Simulation summary

With PET-OMAD-S (machine-learned potential), we obtain for HgAg [P213, No. 198] a volume of the unit cell (Z = 4) of 154.1 Å³.